At the r²SCAN+rVV10 level, Pd2HgTe3 (P-3m1, no. 164) shows a magnetic moment of 0.00 μB/formula unit. At the r²SCAN+rVV10 level, Ag4Pt3IrAs (Amm2, no. 38) shows a magnetic moment of 0.00 μB/formula unit. According to r2SCAN, Ga3RuDy (Pm-3m, no. 221) (remark: 4f moments left out) has a magnetic moment of 0.00 μB/formula unit. According to OFR2, NiPt3 (P4/mmm) (remark: not the ground state) has a magnetic moment of 1.73 μB/formula unit. At the r2SCAN level, Fe2Se3 (R-3) (remark: doubtful; another spin order may be lower) shows a magnetic moment of 3.05 μB/formula unit. At the PBEsol level, Bi3La (Pm-3m, no. 221) shows a magnetic moment of 0.00 μB/formula unit. At the PBE level, VTaS5 (Pm, no. 6) shows a magnetic moment of 0.24 μB/formula unit. According to r2SCAN, PdV2S5 (C2/m) has a magnetic moment of 0.00 μB/formula unit.